DFT results

Task: estimate the WC result for hexagonal diamond silicon [P63/mmc, hexagonal] (+0.75% shear, axes [1-100] and [11-20]).
Answer: strain energy E_s 0.232 meV atom⁻¹ and shear stress τ 0.484 GPa

Task: estimate the DFT (PBE) result for Al2AsSb [P-4m2, tetragonal] (+2% isotropic strain within the (001) plane).
Answer: strain energy E_s 5.965 meV atom⁻¹ and average in-plane stress (σ_xx + σ_yy)/2 (tensile > 0) 1.716 GPa

Q: What does PET-OMat-S (machine-learned potential) give for GeSi3 [P3m1, trigonal] (+0.8% isotropic strain within the (0001) plane)?
A: The strain energy E_s is 1.565 meV atom⁻¹ and the average in-plane stress (σ_xx + σ_yy)/2 (tensile > 0) is 1.469 GPa.

Task: estimate the r2SCAN meta-GGA result for lithium calcium germanate [I-42m, tetragonal] (+4.5% isotropic strain within the (001) plane).
Answer: strain energy E_s 21.93 meV atom⁻¹ and average in-plane stress (σ_xx + σ_yy)/2 (tensile > 0) 7.531 GPa

Q: What does RPBE give for scandium gallium nitride (ScGaN2) [R-3m, rhombohedral] (-0.5% isotropic strain within the (0001) plane)?
A: The strain energy E_s is 0.866 meV atom⁻¹ and the average in-plane stress (σ_xx + σ_yy)/2 (tensile > 0) is -2.340 GPa.

Q: What does SevenNet-l3i5 (machine-learned potential) give for cubic aluminum arsenide (under uniaxial strain of -1.5% in the [110] direction)?
A: The strain energy E_s is 1.417 meV atom⁻¹ and the σ (uniaxial, tension positive) is -1.281 GPa.

Task: estimate the GFN1-xTB (tight binding) result for SiSn [Cm, monoclinic] (+0.75% isotropic strain within the (001) plane).
Answer: strain energy E_s 0.843 meV atom⁻¹ and average in-plane stress (σ_xx + σ_yy)/2 (tensile > 0) 0.656 GPa

Q: What does LAK give for zinc-blende cadmium telluride [F-43m, cubic] (under biaxial strain of +2% in the (001) plane, other dimensions fixed)?
A: The strain energy E_s is 6.832 meV atom⁻¹ and the average in-plane stress (σ_xx + σ_yy)/2 (tensile > 0) is 1.462 GPa.